Computed values

AsGeSe (space group C2/m), selenium vacancy, growth conditions most conducive to defect formation
functional: r2SCAN+rVV10 with HSE06 band edges
formation energy with Fermi level at valence band top (charge 0): 1.04 eV
formation energy with Fermi level at valence band top (charge -1): 2.02 eV
formation energy with Fermi level at valence band top (charge -2): 3.27 eV

BiSb3Te6 (space group Cm), interstitial H, in the growth that favours it most
functional: r2SCAN+rVV10 with HSE06 band edges
formation energy with Fermi level at valence band top (charge +1): 1.47 eV
formation energy with Fermi level at valence band top (charge -1): 2.15 eV

BN3Sr3 (space group P4/mmm), strontium-site lanthanum, Wyckoff site 1a, (x, y, z) = (0, 0, 0), atomic chemical potentials minimizing the defect formation energy
functional: r2SCAN with HSE06 band edges
remark: further charges may be stable
formation energy with Fermi level at valence band top (charge +1): -0.98 eV

Al2BeN4Si (space group I-42m), antisite aluminum on the silicon sublattice, growth conditions most conducive to defect formation
functional: r2SCAN with HSE06 band edges
remark: further charges may be stable
formation energy with Fermi level at valence band top (charge 0): 2.65 eV
formation energy with Fermi level at valence band top (charge -1): 3.55 eV

AgInMg2Te4 (space group I-42m), magnesium-site aluminum, growth conditions most conducive to defect formation
functional: r2SCAN+rVV10 with HSE06 band edges
remark: further charges may be stable
formation energy with Fermi level at valence band top (charge +1): -0.81 eV
formation energy with Fermi level at valence band top (charge -1): 3.23 eV

F5HfRb (space group Cmce), rubidium-site barium, growth conditions most conducive to defect formation
functional: r2SCAN with HSE06 band edges
remark: further charges may be stable
formation energy with Fermi level at valence band top (charge +1): -6.24 eV

GaLiO6Si2 clinopyroxene (space group C2/c), lithium vacancy, growth conditions most conducive to defect formation
functional: r2SCAN with HSE06 band edges
remark: further charges may be stable; The perfect crystal gains by a distortion that a defect or a carrier set off in another calculation, so it is probably unstable at 0 K, and these numbers are for the undistorted form
formation energy with Fermi level at valence band top (charge 0): 1.77 eV
formation energy with Fermi level at valence band top (charge -1): 3.51 eV

Ag2BGaS4 (space group I-4), gallium-site magnesium, growth conditions most conducive to defect formation
functional: r2SCAN with HSE06 band edges
formation energy with Fermi level at valence band top (charge 0): 1.14 eV
formation energy with Fermi level at valence band top (charge -1): 1.28 eV

Zn2MoO4(TeO3) (space group P21), Co on Zn's site, site 2a at 0.02 0 0.26, in the growth that favours it most
functional: r2SCAN with HSE06 band edges
formation energy with Fermi level at valence band top (charge +3): -1.73 eV
formation energy with Fermi level at valence band top (charge +2): -2.26 eV
formation energy with Fermi level at valence band top (charge +1): -1.64 eV
formation energy with Fermi level at valence band top (charge -1): 4.22 eV

pyroxene CaGe2O6Zn, oxygen-site nitrogen, 8f site at (0.14, 0.03, 0.02), most favorable growth conditions for the defect
functional: r2SCAN with HSE06 band edges
formation energy with Fermi level at valence band top (charge +2): 1.68 eV
formation energy with Fermi level at valence band top (charge 0): 2.87 eV
formation energy with Fermi level at valence band top (charge -1): 4.64 eV

CsSbPo2 (space group P21/c), Te on Sb's site, in the growth that favours it most
functional: r2SCAN+rVV10 with HSE06 band edges
formation energy with Fermi level at valence band top (charge +1): 0.38 eV

zinc monosulfide (space group P3m1), sulfur-site oxygen, Wyckoff site 1a, (x, y, z) = (0, 0, 0.34), atomic chemical potentials minimizing the defect formation energy
functional: r2SCAN with HSE06 band edges
formation energy with Fermi level at valence band top (charge 0): 0.62 eV
formation energy with Fermi level at valence band top (charge -1): 4.34 eV
formation energy with Fermi level at valence band top (charge -2): 8.25 eV

Ag2InGaSe4 (space group I-4), Mg on In's site, in the growth that favours it most
functional: r2SCAN+rVV10 with HSE06 band edges
formation energy with Fermi level at valence band top (charge 0): 0.93 eV
formation energy with Fermi level at valence band top (charge -1): 0.98 eV

N2S3Y4 (space group Pnnm), yttrium-site zirconium, Wyckoff site 4g, x = 0.21, y = 0.44, z = 0, growth conditions minimizing the defect's E_form
functional: r2SCAN with HSE06 band edges
remark: further charges may be stable
formation energy with Fermi level at valence band top (charge +1): -1.09 eV
formation energy with Fermi level at valence band top (charge -1): 2.97 eV

stannite-type CuInSe4Zn2, antisite zinc on the indium sublattice, growth conditions most conducive to defect formation
functional: r2SCAN with HSE06 band edges
remark: further charges may be stable
formation energy with Fermi level at valence band top (charge 0): 0.68 eV
formation energy with Fermi level at valence band top (charge -1): 0.92 eV

Rb2Li14Pb3O14 (space group Immm), Cr on Li's site, site 8l at 0 0.35 0.27, in the growth that favours it most
functional: r2SCAN with HSE06 band edges
remark: further charges may be stable
formation energy with Fermi level at valence band top (charge +5): -2.10 eV
formation energy with Fermi level at valence band top (charge +4): -2.39 eV
formation energy with Fermi level at valence band top (charge +3): -2.01 eV
formation energy with Fermi level at valence band top (charge +1): 2.69 eV
formation energy with Fermi level at valence band top (charge 0): 5.41 eV